Within r2SCAN+rVV10, CdI2-type hafnium diselenide is found to have a vibrational free energy (50 K) of 25 meV/atom, a vibrational free energy (100 K) of 20 meV/atom, a vibrational free energy (200 K) of -3 meV/atom, a vibrational free energy (298 K) of -37 meV/atom, a vibrational free energy (600 K) of -185 meV/atom and a vibrational free energy (1000 K) of -441 meV/atom.
a film of antifluorite Ir2P(110) on orthorhombic AlGaN2(100) [wurtzite (11-20)] was studied in r2SCAN+rVV10 with HSE06 band edges (remark: this method failed a lab check: a barrier's change between two metals on one substrate), where its electron barrier equals 2.13 eV and its hole barrier equals 2.26 eV.
inverse Heusler TiFe2Co was studied in r2SCAN, where its plasma frequency equals 4.16 eV, its rms Fermi velocity equals 4.36 ×10⁵ m/s, its resistivity times mean free path equals 14.1 ×10⁻¹⁶ Ω m² and its spin polarisation of current equals 89 %.
Within r2SCAN, RbH3As4O12 (P1) is found to have an energy above hull of 0.0 meV/atom, a cohesive energy of 3.99 eV/atom and a density of 3.81 g/cm³.
AcNiTcO6 (P312) was studied in r2SCAN+U, where its electrons per atom (filled shells, Ni 3d) equals 8.2, its band centre from the valence band top (filled shells, Ni 3d) equals -2.63 eV, its electrons per atom (filled shells, Ac 6d) equals 0.9, its band centre from the valence band top (filled shells, Ac 6d) equals -3.65 eV, its electrons per atom (filled shells, Ac 5f) equals 0.4 and its band centre from the valence band top (filled shells, Ac 5f) equals -2.95 eV.
Within r2SCAN+rVV10, a-Ge–Te–Se (17 at.% Ge, 63 at.% Te and 20 at.% Se) (remark: a learned potential made the glass) is found to have a density of 5.20 g/cm³.
Within r2SCAN+rVV10, Cs3RbTh2Te6 (cesium rubidium thorium telluride) (C2/m) is found to have a mean Bader basin volume (Cs) of 42.1 Å³, a mean Bader basin volume (Rb) of 29.2 Å³, a mean Bader basin volume (Th) of 24.9 Å³ and a mean Bader basin volume (Te) of 53.8 Å³.
BaMgCu2V2O8 (P-3) was studied in r2SCAN, where its hole mass (harmonic mean over directions) equals 3.281 m_e.
Within r2SCAN+rVV10, a-Ga–Sb–Te (22 at.% Ga, 36 at.% Sb and 42 at.% Te) (remark: a learned potential made the glass) is found to have a density of 5.664 g/cm³, a Young's modulus of 27.581 GPa, a mean coordination of 3.107, a mean bond length of 2.771 Å and a formation energy of -0.101 eV/atom.
Within r2SCAN, Cs2LiLa(BO3)2 (Pbcm) is found to have an electrons per atom (filled shells, B 2p) of 1.1, a band centre from the valence band top (filled shells, B 2p) of -3.70 eV, an electrons per atom (filled shells, O 2p) of 5.0 and a band centre from the valence band top (filled shells, O 2p) of -2.13 eV.
Within r2SCAN, In4Al4As5PSb2 (P1) is found to have a hole mass (harmonic mean over directions) of 0.175 m_e and an energy of mixing from In2Al2P3Sb and In2Al2As3Sb in the Cm structure of 1.127 meV/atom.
A nearest-neighbor C_O–Mo_In pair in bixbyite indium oxide was studied in r2SCAN (remark: a level of C_O–Mo_In may be missing), where its lowest energy found relative to the nearest pair (charge +1, 4.78 Å apart) equals 2.13 eV and its lowest energy found relative to the nearest pair (charge +1, 4.98 Å apart) equals 2.59 eV.
K2Ca(SO4)2·H2O (P21/m) was studied in r2SCAN, where its quadrupole coupling size (Ca) equals 1.48 MHz, its highest NQR line (Ca) equals 0.297 MHz, its field gradient Vzz (H) equals 3.45 ×10²¹ V/m², its field gradient's asymmetry (H) equals 0.11, its quadrupole coupling size (H) equals 0.238 MHz and its highest NQR line (H) equals 0.185 MHz.
tetragonal LuVO4(100)/hexagonal MoTe2(0001) was studied in r2SCAN+rVV10, where its work of separation equals 0.380 J/m², its shortest distance across equals 3.13 Å and its interface dipole equals 0.220 eV.
Ca5LaAg6 intermetallic (Cmmm) was studied in r2SCAN, where its interband ε2 (3 eV) equals 4.1 and its interband ε2 (5 eV) equals 3.5.
Within r2SCAN, MgCu4Al8 intermetallic (I4/mmm) is found to have a formation energy of -0.2 eV/atom.